Calculated properties

DFT (PBEsol) gives spinel ZnGa2O4 (Fd-3m, no. 227) a unit cell volume (Z = 8) of 582.6 Å³ and a volume per atom of 10.40 Å³.
r2SCAN+rVV10 predicts that Li2HgGa2Cl6 (P-1, no. 2) has a volume of the conventional unit cell (11 atoms) of 302.1 Å³.
PET-MAD-S 1.6 (machine-learned potential) gives ZrTiSi2 (Amm2, no. 38) a conventional cell volume of 130.8 Å³, a number of formula units Z of 2 and a volume per atom of 16.35 Å³.
r2SCAN+rVV10 predicts that Ti2Mo3Ge3 (Fmm2, no. 42) has a conventional cell volume of 967.7 Å³, a number of formula units Z of 8 and a volume per atom of 15.12 Å³.